Computed values

Within DFT (r2SCAN), Sn₃Pt₂PdY₃ (P-62m) is found to have a unit cell volume of 194.8 Å³ and a number of atoms in the cell of 9.